Ir<sub>2</sub>RhSi<sub>2</sub> [P-3m1], 193Ir nuclear gamma resonance (NGR) spectrum / r²SCAN / Ir Mössbauer shift δ (w.r.t. Ir metal): -0.32 mm/s
AgIrZn<sub>4</sub> [C2/m], 193Ir nuclear gamma resonance (NGR) spectrum / r²SCAN / Ir Mössbauer shift δ (w.r.t. Ir metal): -0.79 mm/s
IrLaMgSi<sub>2</sub> [I-4m2], 193Ir nuclear gamma resonance (NGR) spectrum / r²SCAN / Ir Mössbauer shift δ (w.r.t. Ir metal): -0.09 mm/s
Ba<sub>2</sub>Ga<sub>6</sub>IrPd [R-3m], 193Ir nuclear gamma resonance (NGR) spectrum / r²SCAN / Ir Mössbauer shift δ (w.r.t. Ir metal): -0.02 mm/s
IrMgNi<sub>14</sub> [Amm2], 193Ir nuclear gamma resonance (NGR) spectrum / r²SCAN / Ir Mössbauer shift δ (w.r.t. Ir metal): 1.19 mm/s
CoIrMnW [Pmmm], 193Ir nuclear gamma resonance (NGR) spectrum / r²SCAN / Ir Mössbauer shift δ (w.r.t. Ir metal): 1.41 mm/s
Mg2Ir3Zn [P63/mmc], 193Ir Mössbauer spectrum / r²SCAN / Ir Mössbauer shift δ (w.r.t. Ir metal): 0.80 mm/s
IrTi<sub>2</sub>V<sub>2</sub> [I4/mmm], 193Ir nuclear gamma resonance (NGR) spectrum / r²SCAN / Ir Mössbauer shift δ (w.r.t. Ir metal): 1.36 mm/s
RuIrCu [P4/nmm], 193Ir Mössbauer spectrum / r²SCAN / Ir Mössbauer shift δ (w.r.t. Ir metal): 0.57 mm/s